First-principles data

Formula & Space group & System & Theory & Theoretical lowest direct band-gap energy E_dir [eV] \\
\hline
AgInGeSe4 & I-4 & under uniaxial strain of +1.5% in the [001] direction & DD-r2SCANH & 2.116 \\
ordered In0.8Al0.2P0.8As0.2 & I-4m2 & - & SCAN+rVV10 & 1.138 \\